First-principles data

formula  space group  method  electric field gradient V$_{zz}$ at the Sb site [10²¹ V/m²]  EFG asymmetry parameter η at Sb  highest ¹²¹Sb NQR frequency [MHz]
Sc$_{5}$Ga$_{2}$Sb  I4/mcm  r2SCAN+rVV10  2.51  0.00  9.90